First-principles data

Formula & Space group & Functional & Result \\
\hline
VNi2 & I4/mmm & SG4 & conventional cell volume 67.31 Å³; number of formula units Z 2; volume per atom 11.22 Å³ \\
Cs2CdO2 & I4/mmm & PET-OMat-S (machine-learned potential) & volume of the unit cell 301.6 Å³; number of formula units Z 2 \\
UWC2 & Pnma & r2SCAN & unit cell volume 203.0 Å³; number of formula units Z 4 \\
Hg5ZnS2Te4 & P3m1 & AM05 & volume of the unit cell 358.3 Å³; number of formula units Z 1; volume per atom 29.86 Å³ \\
C26H34N4O6S2 & P-1 & r2SCAN+rVV10 & volume of the unit cell (72 atoms) 653.0 Å³; volume per atom 9.070 Å³ \\
MgZn3S4 & P-43m & optB88-vdW & unit cell volume 169.5 Å³; number of formula units Z 1 \\
B4AsP3 & P-43m & PBEsol & unit cell volume 96.36 Å³; number of formula units Z 1; volume per atom 12.04 Å³ \\
ScAsS3 & Pnma & HSE06 & volume of the unit cell (20 atoms) 481.2 Å³; volume per atom 24.06 Å³ \\